First-principles data

Crystal; Symmetry; System; Functional; Remark; Result
LaY3In2; Pmc21, no. 26; -; r²SCAN; -; magnetic moment at the La site 0.45 Bohr magnetons
C2H7N4SBr; P-1, no. 2; -; r2SCAN+rVV10; -; "3p orbital population per S atom (occupied states) 4.4; occupied S 3p band centre relative to the VBM -1.35 eV; 4p orbital population per Br atom (occupied states) 5.7; occupied Br 4p band centre relative to the VBM -0.76 eV"
La3B2N4; Immm, no. 71; -; r²SCAN; -; "5d orbital population per La atom (occupied states) 1.4; centroid of the occupied La 5d PDOS (E_F = 0) -3.32 eV; 4f orbital population per La atom (occupied states) 0.2; centroid of the occupied La 4f PDOS (E_F = 0) -2.54 eV; 2p orbital population per B atom (occupied states) 1.6; centroid of the occupied B 2p PDOS (E_F = 0) -4.39 eV"
Ga2AlPAs2; C2, no. 5; neutral vacant As site (site 3 of 4), 48-atom cell; PBEsol+D3(BJ); doubtful: the moment doesn't fit the electron count, so bands are partly filled on this k-mesh; "total spin moment per cell 0.722 Bohr magnetons; maximum local spin moment 0.097 Bohr magnetons"
YRh2GaSi; P4/nmm, no. 129; -; r²SCAN; -; "shear modulus 44.1 GPa; Young's modulus 121 GPa; Poisson ratio (ν) 0.37; density ρ 7.70 g/cm³; modulus of hydrostatic compression 156 GPa; universal anisotropic index 0.63"
MgCd3Se3S; R3m, no. 160; -; GGA-PBEsol; -; "longitudinal sound velocity v_l (polycrystalline) 3.878 km/s; aggregate shear-wave velocity V_S 1.788 km/s; elastic Debye temperature θ_D 200.6 K"
AgCdTeBr; R3m, no. 160; -; r2SCAN with spin–orbit coupling; -; "hole-band spin splitting 0.00 meV; conduction-band spin splitting 0.00 meV; linear spin-splitting coefficient of the conduction band 0.08 eV Å"
NdScGe; I4/mmm, no. 139; -; r²SCAN; -; B_0 71 GPa
BiFe2Cl8; C2/m; -; r2SCAN+U+rVV10; -; formation energy per atom -1.01 eV per atom
Zr4Si3Sb5; P-4m2, no. 115; -; r²SCAN; -; "ε′(633 nm) 17; absorptive part ε_2 of the complex permittivity for 633 nm light 21"
AgHgBrF2; P21/m; -; HSE; -; theoretical E_g 1.75 eV
CsZnPuCl6; P312, no. 149; -; r2SCAN+U; -; magnetic moment at the Pu site 4.72 Bohr magnetons
CuMgInTe3; Cm, no. 8; -; r2SCAN+rVV10; -; theoretical min. direct gap 0.86 eV
La2GaAl3; Fmmm, no. 69; -; r²SCAN; -; "CIE 1976 lightness 74; color coordinate a* 0.00; CIELAB b* -3; metric chroma C*_ab 3"
β-SnS; Cmcm; -; r2SCAN+rVV10; -; "per cent change in a-axis length for a unit-cell volume change of 1 per cent 0.20; Δb/b (%) per 1% ΔV/V 0.57; per cent change in c-axis length for a unit-cell volume change of 1 per cent 0.23"
FeInAlF6; C2, no. 5; -; r2SCAN+U; -; "electron DOS effective mass 1.0 mₑ; N_C (300 K) 2.5e+19 cm^-3; splitting between the lowest CB and the next like-spin CB 0.27 eV; exchange splitting between the conduction band minima of the two spin channels 0.16 eV; hole DOS mass m_dh 27 mₑ; N_v at 300 K 3.4e+21 cm^-3"